PaOBr₂ in R3m, No. 160 | r²SCAN+rVV10 | plasma frequency ωp: 0.29 eV | rms Fermi velocity ⟨v_F²⟩^(1/2): 1.89 ×10⁵ m/s | lowest plasma frequency ωp: 0.02 eV | maximum plasma frequency: 0.36 eV | product of resistivity and electron mean free path along the most favourable axis: 780 ×10⁻¹⁶ Ω m² | spin polarization of the current: 100 %
Sc2Mn3 in Cmce | r2SCAN meta-GGA | plasma frequency ωp: 1.71 eV | rms Fermi velocity ⟨v_F²⟩^(1/2): 1.48 ×10⁵ m/s | ρ0 × λ: 26.8 ×10⁻¹⁶ Ω m² | lowest plasma frequency ωp: 1.46 eV | maximum plasma frequency: 2.08 eV | product of resistivity and electron mean free path along the most favourable axis: 18.7 ×10⁻¹⁶ Ω m²
Sc₃RuIn₃Ge₂ in P6̄2m, No. 189 | r2SCAN meta-GGA | plasma frequency ωp: 2.19 eV | rms Fermi velocity ⟨v_F²⟩^(1/2): 3.43 ×10⁵ m/s | ρ0 × λ: 37.9 ×10⁻¹⁶ Ω m² | lowest plasma frequency ωp: 2.00 eV | maximum plasma frequency: 2.53 eV | product of resistivity and electron mean free path along the most favourable axis: 27.3 ×10⁻¹⁶ Ω m²
W₅Mo in Cmmm, No. 65 | r2SCAN meta-GGA | plasma frequency ωp: 7.14 eV | rms Fermi velocity ⟨v_F²⟩^(1/2): 8.80 ×10⁵ m/s | ρ0 × λ: 9.07 ×10⁻¹⁶ Ω m² | lowest plasma frequency ωp: 6.99 eV | maximum plasma frequency: 7.22 eV | product of resistivity and electron mean free path along the most favourable axis: 8.75 ×10⁻¹⁶ Ω m²
Y₁₁Pd₄Zn₉ in Cmmm, No. 65 | r2SCAN meta-GGA | plasma frequency ωp: 2.84 eV | rms Fermi velocity ⟨v_F²⟩^(1/2): 3.14 ×10⁵ m/s | ρ0 × λ: 21.1 ×10⁻¹⁶ Ω m² | lowest plasma frequency ωp: 2.12 eV | maximum plasma frequency: 3.66 eV | product of resistivity and electron mean free path along the most favourable axis: 14.3 ×10⁻¹⁶ Ω m²
HgSnSe in P3m1, No. 156 | r²SCAN+rVV10 | plasma frequency ωp: 1.41 eV | rms Fermi velocity ⟨v_F²⟩^(1/2): 3.87 ×10⁵ m/s | ρ0 × λ: 107 ×10⁻¹⁶ Ω m² | lowest plasma frequency ωp: 1.31 eV | maximum plasma frequency: 1.59 eV | product of resistivity and electron mean free path along the most favourable axis: 95.6 ×10⁻¹⁶ Ω m²
SrMgAu₂Al in I4̄m2, No. 119 | r2SCAN meta-GGA | plasma frequency ωp: 5.48 eV | rms Fermi velocity ⟨v_F²⟩^(1/2): 7.03 ×10⁵ m/s | ρ0 × λ: 12.6 ×10⁻¹⁶ Ω m² | lowest plasma frequency ωp: 4.50 eV | maximum plasma frequency: 5.91 eV | product of resistivity and electron mean free path along the most favourable axis: 10.5 ×10⁻¹⁶ Ω m²
Ca₂Mg₂Zn₁₅ in R3̄m, No. 166 | r2SCAN meta-GGA | plasma frequency ωp: 5.14 eV | rms Fermi velocity ⟨v_F²⟩^(1/2): 7.35 ×10⁵ m/s | ρ0 × λ: 14.6 ×10⁻¹⁶ Ω m² | lowest plasma frequency ωp: 4.88 eV | maximum plasma frequency: 5.26 eV | product of resistivity and electron mean free path along the most favourable axis: 14.2 ×10⁻¹⁶ Ω m²
NiPd₂Cu₃ in P4/mmm, No. 123 | r2SCAN meta-GGA | plasma frequency ωp: 4.65 eV | rms Fermi velocity ⟨v_F²⟩^(1/2): 4.91 ×10⁵ m/s | ρ0 × λ: 13.6 ×10⁻¹⁶ Ω m² | lowest plasma frequency ωp: 4.46 eV | maximum plasma frequency: 4.74 eV | product of resistivity and electron mean free path along the most favourable axis: 12.8 ×10⁻¹⁶ Ω m²
KY2Ti2O5S2 in P4/mmm | r2SCAN meta-GGA | plasma frequency ωp: 1.36 eV | rms Fermi velocity ⟨v_F²⟩^(1/2): 2.47 ×10⁵ m/s | ρ0 × λ: 66.8 ×10⁻¹⁶ Ω m² | lowest plasma frequency ωp: 0.02 eV | maximum plasma frequency: 1.67 eV | product of resistivity and electron mean free path along the most favourable axis: 44.5 ×10⁻¹⁶ Ω m²
Y₃Nb₂Al₉ in Immm, No. 71 | r2SCAN meta-GGA | plasma frequency ωp: 1.92 eV | rms Fermi velocity ⟨v_F²⟩^(1/2): 2.44 ×10⁵ m/s | ρ0 × λ: 36.1 ×10⁻¹⁶ Ω m² | lowest plasma frequency ωp: 1.53 eV | maximum plasma frequency: 2.27 eV | product of resistivity and electron mean free path along the most favourable axis: 27.2 ×10⁻¹⁶ Ω m²
Ca₃Pd₂In₂ in Pbcm, No. 57 | r2SCAN meta-GGA | plasma frequency ωp: 2.36 eV | rms Fermi velocity ⟨v_F²⟩^(1/2): 3.60 ×10⁵ m/s | ρ0 × λ: 35.0 ×10⁻¹⁶ Ω m² | lowest plasma frequency ωp: 1.76 eV | maximum plasma frequency: 3.00 eV | product of resistivity and electron mean free path along the most favourable axis: 23.1 ×10⁻¹⁶ Ω m²
SrPdSnSi2 in I4mm | r2SCAN meta-GGA | plasma frequency ωp: 5.25 eV | rms Fermi velocity ⟨v_F²⟩^(1/2): 8.27 ×10⁵ m/s | ρ0 × λ: 15.6 ×10⁻¹⁶ Ω m² | lowest plasma frequency ωp: 4.06 eV | maximum plasma frequency: 5.75 eV | product of resistivity and electron mean free path along the most favourable axis: 13.4 ×10⁻¹⁶ Ω m²
MgAg4Al2 in I4/mmm | r2SCAN meta-GGA | plasma frequency ωp: 6.50 eV | rms Fermi velocity ⟨v_F²⟩^(1/2): 11.2 ×10⁵ m/s | ρ0 × λ: 13.6 ×10⁻¹⁶ Ω m² | lowest plasma frequency ωp: 6.16 eV | maximum plasma frequency: 7.15 eV | product of resistivity and electron mean free path along the most favourable axis: 11.1 ×10⁻¹⁶ Ω m²
Ba₃Pd₂In₃ in Cmcm, No. 63 | r2SCAN meta-GGA | plasma frequency ωp: 2.74 eV | rms Fermi velocity ⟨v_F²⟩^(1/2): 3.66 ×10⁵ m/s | ρ0 × λ: 25.7 ×10⁻¹⁶ Ω m² | lowest plasma frequency ωp: 1.77 eV | maximum plasma frequency: 3.79 eV | product of resistivity and electron mean free path along the most favourable axis: 14.1 ×10⁻¹⁶ Ω m²
Mg₂VAu₈ in C2/m, No. 12 | r2SCAN meta-GGA | plasma frequency ωp: 3.72 eV | rms Fermi velocity ⟨v_F²⟩^(1/2): 5.05 ×10⁵ m/s | ρ0 × λ: 19.4 ×10⁻¹⁶ Ω m² | lowest plasma frequency ωp: 2.74 eV | maximum plasma frequency: 4.54 eV | product of resistivity and electron mean free path along the most favourable axis: 13.5 ×10⁻¹⁶ Ω m²